DFT results

| Compound | Symmetry | Method | Result |
|---|---|---|---|
| Ca$_2$CuO$_2$Cl$_2$ | No. 139 | DFT-PBEsol | volume of the conventional unit cell (14 atoms) 218.7 Å³ |
| La3Pd3Au2 | P-62m | DFT-r2SCAN | unit cell volume 188.7 Å³; number of formula units Z 1; volume per atom 23.59 Å³ |